{"compound": "NbTaK2O6", "space_group": "P4/mmm", "method": "MACE-MPA-0 (machine-learned potential)", "unit cell volume [Å³]": 132.2, "number of formula units Z": 1}
{"compound": "zirconium silicate", "space_group": "F-43m", "method": "MACE-MPA-0 (machine-learned potential)", "unit cell volume (24 atoms) [Å³]": 579.1}
{"compound": "TiZr2N3", "space_group": "P2/m", "method": "DFT (PBEsol)", "unit cell volume [Å³]": 133.3, "number of formula units Z": 2, "volume per atom [Å³]": 11.11}
{"compound": "ZnIr3Y2", "space_group": "R-3m", "method": "HSE06 hybrid DFT", "unit cell volume (hexagonal axes) [Å³]": 318.1, "number of atoms in the cell": 18}
{"compound": "IrTiO4", "space_group": "I41md", "method": "BLYP", "unit cell volume [Å³]": 269.0, "number of formula units Z": 4, "volume per atom [Å³]": 11.21}
{"compound": "Ni2SrP2", "space_group": "I4/mmm", "method": "r2SCAN meta-GGA", "unit cell volume [Å³]": 168.1, "number of formula units Z": 2}
{"compound": "LaBr2Cl", "space_group": "Cmcm", "method": "r2SCAN meta-GGA", "unit cell volume (Z = 4) [Å³]": 499.9}
{"compound": "SnNi3Au3In3", "space_group": "P3m1", "method": "r2SCAN meta-GGA", "unit cell volume [Å³]": 191.3, "number of atoms in the cell": 10, "volume per atom [Å³]": 19.13}
{"compound": "Zn3Ni2Ge", "space_group": "Fd-3m", "method": "revTPSS", "unit cell volume [Å³]": 1224, "number of atoms in the cell": 96}
{"compound": "SrCaO4H4", "space_group": "I41/a", "method": "r2SCAN meta-GGA", "unit cell volume [Å³]": 451.6, "number of formula units Z": 4, "volume per atom [Å³]": 11.29}
{"compound": "BiAgCs4", "space_group": "I41/amd", "method": "DFT (PBE)", "unit cell volume [Å³]": 1572, "number of atoms in the cell": 24, "volume per atom [Å³]": 65.50}
{"compound": "TaTiSi4", "space_group": "Amm2", "method": "PET-OMat-S (machine-learned potential)", "unit cell volume [Å³]": 176.2, "number of formula units Z": 2}
{"compound": "BiGaPt2Zr2", "space_group": "I-42d", "method": "r2SCAN+D3(BJ)-ATM", "unit cell volume [Å³]": 508.0, "number of formula units Z": 4}
{"compound": "3R-tungsten disulfide", "method": "DFT-LDA", "unit cell volume (hexagonal axes) [Å³]": 151.4, "number of formula units Z": 3}
{"compound": "PtPdNb6", "space_group": "Pm-3", "method": "DFT (PBEsol)", "unit cell volume [Å³]": 135.2, "number of atoms in the cell": 8}
{"compound": "NaCl-type tin selenide", "method": "DFT (PBEsol)", "unit cell volume (8 atoms) [Å³]": 210.2}